AlIrHfMg (space group #216)
functional: r2SCAN shifted to the HSE06 gap
α at 589 nm (direct transitions only): 1.3 per μm
η_max of an ideal 0.5 μm thick solar cell (direct transitions only): 15.3 %